Computed values

Task: estimate the PET-OMat-S (machine-learned potential) result for TaCo in P63/mmc.
Answer: unit cell volume 169.9 Å³, number of atoms in the cell 12 and volume per atom 14.16 Å³

Q: What does MACE-MPA-0 (machine-learned potential) give for W2PtNi in Pmm2?
A: The unit-cell volume (Z = 1) is 58.23 Å³ and the volume per atom is 14.56 Å³.

Task: estimate the GGA-PBEsol result for Hg3STe2 in I-4m2.
Answer: cell volume V 377.0 Å³ and number of formula units Z 2

Task: estimate the PET-MAD-S 1.6 (machine-learned potential) result for K4ZnAs2 in R-3m.
Answer: unit-cell volume (hexagonal axes) 760.5 Å³ and number of atoms in the cell 21

Q: What does GGA-PBEsol give for BaLaV2O5 in P4/mmm (remark: doubtful)?
A: The volume of the unit cell (Z = 1) is 112.9 Å³.

Task: estimate the HSE result for SrLaZnIn in F-43m.
Answer: cell volume 485.7 Å³ and number of formula units Z 4

Q: What does r2SCAN+D3(BJ)-ATM give for chalcopyrite CuAlSe₂ in I4̄2d, No. 122?
A: The cell volume is 341.6 Å³ and the number of formula units Z is 4.

Task: estimate the r²SCAN result for La₈MgGa₂ in Immm, No. 71.
Answer: unit cell volume 695.4 Å³ and number of atoms in the cell 22

Q: What does PET-MAD-S 1.6 (machine-learned potential) give for HgZnSe₂ in P3m1, No. 156?
A: The volume of the conventional unit cell is 521.9 Å³, the number of atoms in the cell is 20 and the volume per atom is 26.10 Å³.

Task: estimate the MACE-MPA-0 (machine-learned potential) result for monoclinic RbH2PO4 in P21/c.
Answer: unit cell volume (32 atoms) 454.4 Å³

Q: What does GGA-PBEsol give for SiSn in R3̄m, No. 166?
A: The unit cell volume (hexagonal axes, 12 atoms) is 322.4 Å³.

Q: What does PET-OMat-S (machine-learned potential) give for CuPt-ordered Ga₂AsSb?
A: The unit cell volume (hexagonal axes) is 322.9 Å³ and the number of atoms in the cell is 12.